Computed values

formula & functional & remark & result \\
\hline
film of cubic Cu(100) on tetragonal RuO2(110), fit 4 & r2SCAN+rVV10 & - & work of separation 2.13 J/m²; shortest distance across 1.88 Å; contact potential -0.837 eV \\
Cmcm Nb2B3(010) on R-3 CrGeTe3(0001) & r2SCAN+rVV10 & this method failed a lab check: work of separation & work of separation 1.99 J/m² \\